Computed values

Fe6CoPt (space group P4/mmm) by r2SCAN => ΔE_hull 15 meV per atom, E_coh 4.96 eV/atom, Fermi-level density of states 0.39 per eV per atom, bare Sommerfeld coefficient 7.36 mJ/(mol K²), density 10.01 g/cm3, SOC-corrected formation energy -0.161 eV/atom
V4GaC2Sb (space group #187) by r2SCAN => ΔE_hull 107 meV per atom, E_coh 5.34 eV/atom, Fermi-level density of states 0.53 per eV per atom, bare Sommerfeld coefficient 9.92 mJ/(mol K²), density 6.84 g/cm3, SOC-corrected formation energy -0.424 eV/atom
CoInSn3 (space group #12) by r2SCAN => ΔE_hull 130 meV per atom, E_coh 3.25 eV/atom, Fermi-level density of states 0.41 per eV per atom, bare Sommerfeld coefficient 4.80 mJ/(mol K²), density 7.89 g/cm3, SOC-corrected formation energy 0.129 eV/atom
Sc8NSe3S3 (space group R-3m) by r2SCAN => ΔE_hull 95 meV per atom, E_coh 5.38 eV/atom, Fermi-level density of states 0.40 per eV per atom, bare Sommerfeld coefficient 14.2 mJ/(mol K²), density 4.08 g/cm3